Q: What does DFT-PBEsol give for SnSi11 (Pmm2)?
A: The unit cell volume (12 atoms) is 252.7 Å³ and the volume per atom is 21.06 Å³.

Task: estimate the LAK result for CuAl2-type FeGe2.
Answer: unit cell volume 184.9 Å³ and number of atoms in the cell 12

Task: estimate the DFT-PBEsol result for Ba2InGa3O8 (R-3m).
Answer: unit cell volume (hexagonal axes) 586.4 Å³ and number of formula units Z 3

Q: What does r2SCAN+U give for Ga-1212 (Sr2PrCu2GaO7)?
A: The unit cell volume (Z = 4) is 698.9 Å³.

Q: What does DFT (r2SCAN) give for spinel Lu2MnSe4?
A: The unit cell volume (Z = 8) is 1490 Å³.

Task: estimate the r2SCAN+D3 result for GdFeO3 (Pnma).
Answer: unit cell volume 227.4 Å³ and number of formula units Z 4

Q: What does PET-MAD-S 1.6 (machine-learned potential) give for NbMo6 (R-3m)?
A: The unit cell volume (hexagonal axes, Z = 3) is 336.5 Å³.

Task: estimate the PET-MAD-S 1.6 (machine-learned potential) result for KAgAlF5 (Pmmm).
Answer: unit cell volume (Z = 1) 119.7 Å³

Q: What does DFT-PBEsol give for Ba2LuO3F (P4/nmm)?
A: The unit cell volume (Z = 2) is 247.7 Å³.

Task: estimate the hybrid DFT (HSE06) result for Rb4NaH5 (R-3m).
Answer: unit cell volume (hexagonal axes) 731.6 Å³ and number of atoms in the cell 30

Q: What does CHGNet 0.3.0+D3(BJ) (machine-learned potential) give for InS (R3m)?
A: The unit cell volume (hexagonal axes, Z = 6) is 313.8 Å³ and the volume per atom is 26.15 Å³.

Task: estimate the RPBE result for CdSiP2 (I-42d).
Answer: unit cell volume (Z = 4) 356.0 Å³ and volume per atom 22.25 Å³

Q: What does MACE-MPA-0 (machine-learned potential) give for MgBe4Au3 (R3)?
A: The unit cell volume (hexagonal axes) is 313.9 Å³ and the number of atoms in the cell is 24.

Task: estimate the GFN1-xTB (tight binding) result for Ag4LiI5 (R-3m).
Answer: unit cell volume (hexagonal axes) 850.4 Å³ and number of atoms in the cell 30

Q: What does DFT (r2SCAN) give for CoNiAl2 (P4/mmm)?
A: The unit cell volume is 140.4 Å³ and the number of formula units Z is 3.

Q: What does DFT-PBEsol give for Au6InSn (P-6m2)?
A: The unit cell volume is 145.4 Å³ and the number of formula units Z is 1.